Computed values

Q: What does r2SCAN+U give for La2FeGaO6 (lanthanum iron gallium oxide) [P2_1/c]?
A: The net magnetization is 0.0 μB per atom.

Q: What does r2SCAN+rVV10 give for Rb2ReS4 (rubidium rhenium sulfide) [Pnma]?
A: The V/N is 29 Å^3/atom.